r2SCAN gives La3Pt4Au2 (space group No. 12) a permittivity at 633 nm (ε1) of 8.3 and a permittivity at 633 nm (ε2) of 17.
r2SCAN gives ScZn5 (space group C2/m) a permittivity at 633 nm (ε1) of -3.9 and a permittivity at 633 nm (ε2) of 19.